{"formula": "WGeSi", "sg": "I4mm, #107", "xc": "HSE06", "incompressibility [GPa]": 219}
{"formula": "MnFePtNi3", "sg": "Pmmm", "case": "1 + 1 superlattice", "xc": "PET-OMat-S (machine-learned potential)", "incompressibility [GPa]": 174}
{"formula": "MgCd3TeS2Se", "sg": "Pm", "xc": "GGA-PBEsol", "incompressibility [GPa]": 52}
{"formula": "MgBi₂O₆", "sg": "P3̄1m, #162", "xc": "GGA-PBEsol", "incompressibility [GPa]": 102}